First-principles data

Formula	Space group	Theory	Result
rhombohedral NiSnF6	R-3, No. 148	r2SCAN	volume of the unit cell (hexagonal axes, Z = 3) 308.6 Å³
MnBr2	C2/m	rVV10	volume of the unit cell 160.9 Å³; number of atoms in the cell 6